DFT results

Task: estimate the r²SCAN+rVV10 result for Li$_{17}$Mg$_5$Pd$_7$Ge$_7$Te$_4$ (No. 160).
Answer: magnetic moment per atom 0.00 μB per atom

Q: What does r²SCAN+rVV10 give for PbInSnBr$_5$ (No. 15)?
A: The lead 6s occupation number per atom is 2.0, the normalized first moment of the occupied Pb 6s projected density of states about the VBM is -7.18 eV, the lead 6p occupation number per atom is 1.4, the indium 5s occupation number per atom is 2.0, the normalized first moment of the occupied In 5s projected density of states about the VBM is -2.26 eV and the indium 5p occupation number per atom is 0.8.

Q: What does r2SCAN give for Ba$_4$Sr$_3$Ca$_2$ (No. 12)?
A: The plasma energy ħω_p is 1.51 eV, the root-mean-square Fermi velocity is 2.89 ×10⁵ m/s, the ρ·λ is 71.3 ×10⁻¹⁶ Ω m², the minimum plasma frequency is 1.40 eV, the ω$_p$,max is 1.65 eV and the product of bulk resistivity and mean free path (ρ$_{0λ}$) along the optimal axis is 63.6 ×10⁻¹⁶ Ω m².

Q: What does r²SCAN+rVV10 give for Y$_3$BiTe (No. 62)?
A: The minimum Y–Te interatomic distance is 3.03 Å and the minimum Y–Bi interatomic distance is 3.07 Å.

Task: estimate the r2SCAN result for ordered Hf$_{0.5}$Zr$_{1.5}$Ge (No. 42).
Answer: average net Bader charge per Hf atom 0.56 e, average net Bader charge per Zr atom 0.88 e and average net Bader charge per Ge atom -1.60 e

Q: What does r2SCAN give for Y$_2$W$_3$Si$_4$ (No. 14)?
A: The D(E$_F$) is 0.27 per eV per atom.

Q: What does r2SCAN give for Pd$_2$P (No. 62)?
A: The R(450 nm) is 46 %, the R(550 nm) is 53 %, the R(633 nm) is 57 % and the R(650 nm) is 58 %.

Task: estimate the r²SCAN with HSE06 band edges result for the crystalline HfAlN$_2$/a-HfO$_2$ interface, with 7 O/nm² at the interface (remark: a learned potential made the glass; doubtful).
Answer: hole injection barrier 2.573 eV

Task: estimate the r2SCAN result for HfTa$_3$C$_4$ (No. 221).
Answer: energy below which phonons contribute half of the electrical resistivity at 77 K 12 meV

Q: What does r²SCAN+rVV10 give for Sb3AsS4Br3Cl (P1)?
A: The calculated bandgap is 1.94 eV.

Task: estimate the r²SCAN+SOC result for InGaCr$_2$O$_6$ (No. 146).
Answer: μ₀M_spin 0.67 T

Task: estimate the r²SCAN+SOC result for DyAgTe$_2$ (No. 113) (remark: The undoped crystal's own electrons and holes change the coefficient by 10 μV/K or more up to 10¹⁸ per cm³ at 900 K, and the second set's often at heavier doping and lower temperature too. Those values hang on the gap, and on giving electrons and holes the same relaxation time. r2SCAN usually makes a gap too narrow. In the DFT code and without spin-orbit coupling, HSE06 gives these bands a gap of 1.42 eV).
Answer: thermoelectric power of the undoped crystal parallel to the a axis at 600 K 390 uV/K, thermoelectric power of the undoped crystal parallel to the a axis at 900 K 275 uV/K, S$_c$ (undoped, 600 K) -231 uV/K and S$_c$ (undoped, 900 K) -198 uV/K

Q: What does r²SCAN+SOC give for Ba$_3$Pd$_2$ThO$_9$ (No. 164)?
A: The valence-band split-off energy is 0.11 eV, the SOC-induced valence-band spin splitting is 0.00 meV, the spin-splitting coefficient α$_{VB}$ is 0.00 eV Å, the conduction-band spin splitting is 0.00 meV and the spin-splitting coefficient α$_{CB}$ is 0.00 eV Å.

Q: What does r²SCAN+rVV10 give for SiWO$_5$ (No. 38)?
A: The near-Fermi-level density of states (DOS, window half-width ≈ 0.2 eV) is 0.148 states/eV per atom.

Task: estimate the r²SCAN+rVV10 shifted to the HSE06 gap result for Rb2Ag2USe4 (C2/m).
Answer: long-wavelength refractive index 2.36, high-frequency dielectric constant ε$_∞$ 5.56, index of refraction at 589 nm 2.55, long-wavelength birefringence 0.186, optical anisotropy Δn (589 nm) 0.291 and energy at which direct absorption first reaches 1 per micrometre 2.49 eV

Q: What does sX-LDA give for the (11$\bar{2}$0) face of BaPbF$_6$ (No. 148) (11.1 Å thick layer)?
A: The surface ionisation energy is 11.40 eV.

Task: estimate the r²SCAN+rVV10 result for C$_6$H$_2$N$_3$Cl$_3$ (No. 4).
Answer: effective hole mass along a direction tilted 6° from the normal to the b–c plane 3.2 m0, effective mass of holes at 6° to the c-axis 7.2 m0 and effective hole mass parallel to b 8.8 m0

Q: What does r2SCAN give for LaPd$_6$Al (No. 123)?
A: The real relative permittivity (n² − k²) at 633 nm is 2.3 and the imaginary part of the relative permittivity at 633 nm is 27.

Q: What does r2SCAN give for RhPtCu (P3m1)?
A: The average interband ε₂ between 800 and 2500 nm is 67.

Task: estimate the r²SCAN+rVV10 result for Ba$_2$MgSb$_2$ (No. 72) (absolute temperature 600 K).
Answer: force from third-order IFCs as % of that from second-order IFCs at classical thermal displacements 28, 4ph percentage of the scattering rate of heat-carrying modes 16 and percentage of κ$_{lat}$ carried by phonon coherences 17

Task: estimate the r²SCAN+U and HSE06 result for CrWF6 (R-3).
Answer: highest longitudinal-optic (LO) polar mode frequency 667 cm^-1

Q: What does r²SCAN+rVV10 give for Cs$_3$K$_2$CuP$_2$ (No. 166)?
A: The in-plane electron effective mass m*$_{ab}$ is 0.60 m0 and the electron effective mass along the c axis is 0.42 m0.

Task: estimate the HSE06 result for InTeI (P21/c).
Answer: high-frequency dielectric constant ε$_∞$ 6.01, index of refraction (n) 2.45, birefringence Δn 0.389, below-bandgap Fresnel reflectance 0.177 and α$_{el}$ 17.5 Å³ per formula unit

Q: What does r2SCAN give for Y$_3$ScSn$_2$ (No. 72)?
A: The D(E$_F$) is 0.62 per eV per atom.

Task: estimate the HSE06 result for Li substituting for Be in Be$_2$SnSiAs$_4$ (No. 82) (direct coordinates 0 0.5 0.25, Wyckoff symbol 2c).
Answer: (0/−1) acceptor level above the valence band 0.03 eV and (0/−1) acceptor level below the conduction band 1.28 eV

Task: estimate the r2SCAN result for Dy$_2$Rh$_3$Ge$_5$ (No. 72).
Answer: interband ε$_2$ at 0.5 eV 64, interband ε$_2$ at 0.75 eV 35, interband ε$_2$ at 1 eV 25, interband ε$_2$ at 1.25 eV 23, interband ε$_2$ at 1.5 eV 18 and interband ε$_2$ at 2 eV 15

Q: What does optB88-vdW give for In$_3$AlAs$_2$Bi$_2$ (No. 156) (remark: doubtful: it includes the strain energy of another functional's geometry)?
A: The formation energy from the elements is -0.06 eV per atom.

Q: What does r²SCAN+rVV10 give for Cs$_2$ScI$_5$ (No. 107)?
A: The hull distance is 66 meV/atom, the cohesive energy per atom is 3.22 eV per atom, the density is 4.00 g/cm3 and the formation energy with SOC is -1.577 eV per atom.

Q: What does r2SCAN give for LaCoAl (No. 57)?
A: The atomic volume is 20.0 Å³/atom.

Task: estimate the r2SCAN result for CaSc$_2$ (No. 129).
Answer: scandium 3d occupation number per atom 1.9 and occupied Sc 3d band centre relative to E$_F$ -0.79 eV

Task: estimate the r2SCAN result for Zr$_4$Ni$_2$N (No. 227).
Answer: dω/dP of the highest-frequency phonon 4.9 cm-1/GPa, Grüneisen constant of the highest-frequency vibration 1.44, minimum phonon Gruneisen parameter with a low-frequency cutoff of 50 cm-1 -5.3 and elastic bulk modulus 155 GPa

Task: estimate the r²SCAN with HSE06 band edges result for In substituting for Cd in K$_3$Cd$_2$SbO$_6$ (No. 12) (remark: further charges may be stable).
Answer: (+1/0) donor level above the valence band 3.28 eV and (+1/0) donor level below the conduction band 0.05 eV